DFT results

Compound; Symmetry; Method; Calculated excess of the least direct gap over the band gap by DD-RSH-CAM [eV]
SrTiTeO6; P312; DD-RSH-CAM with spin-orbit coupling; 0.19
Sr2Hf3O8; C2/m; DD-RSH-CAM with spin-orbit coupling; 0.18
rhombohedral LiLuO₂; #166; DD-RSH-CAM with spin-orbit coupling; 0.12
hexagonal CaIn₂P₂; #194; DD-RSH-CAM with spin-orbit coupling; 0.08
monoclinic Cs₂UO₂(NO₃)₄; #14; DD-RSH-CAM with spin-orbit coupling; 0.00
monoclinic HgZn₂Te₃; #9; DD-RSH-CAM with spin-orbit coupling; 0.00
rhombohedral Sr₃Sc₄O₉; #146; DD-RSH-CAM with spin-orbit coupling; 0.06
γ-dicalcium germanate; -; DD-RSH-CAM with spin-orbit coupling; 0.06